Task: estimate the r2SCAN, quasi-harmonic to first order result for SrCaPb2Te4 (space group P4/mmm).
Answer: mean linear thermal expansion coefficient at 300 K from r2SCAN 21.7 ppm/°C and thermodynamic Gruneisen parameter γ_th at T = 300 K from the r2SCAN meta-GGA 2.21

Task: estimate the r2SCAN, quasi-harmonic to first order result for rhombohedral Li2Tm2Zn15 (space group R-3m, No. 166).
Answer: mean linear thermal expansion coefficient at 300 K from r2SCAN 18.7 ppm/°C, thermodynamic Gruneisen parameter γ_th at T = 300 K from the r2SCAN meta-GGA 1.84 and isochoric temperature derivative of pressure at 300 K from r2SCAN 4.72 MPa/K

Task: estimate the r2SCAN, quasi-harmonic to first order result for tetragonal KW2O6 (space group P4/mmm, No. 123).
Answer: mean linear thermal expansion coefficient at 300 K from r2SCAN 4.7 ppm/°C, r²SCAN mean coefficient of linear thermal expansion (CLTE) between 300 and 1000 K 5.9 ppm/°C, thermodynamic Gruneisen parameter γ_th at T = 300 K from the r2SCAN meta-GGA 1.34 and isochoric temperature derivative of pressure at 300 K from r2SCAN 3.33 MPa/K

Q: What does r2SCAN+rVV10, quasi-harmonic to first order give for tetragonal Na2ZnSiSe4 (space group I-42m, No. 121)?
A: The mean linear thermal expansion coefficient at 300 K from r2SCAN is 28.4 ppm/°C and the thermodynamic Gruneisen parameter γ_th at T = 300 K from the r2SCAN meta-GGA is 1.60.